Computed values

Ge7S5SeTe [R3m] by DFT (r2SCAN) (remark: doubtful: it relaxed to a cell whose proportions differ from the given one's by over 8%) -> lowest optical phonon at the zone centre (negative if imaginary) 29.45 cm⁻¹
Lu3InS [Pm-3m] by DFT (PBEsol) -> lowest optical phonon at the zone centre (negative if imaginary) 59.87 cm⁻¹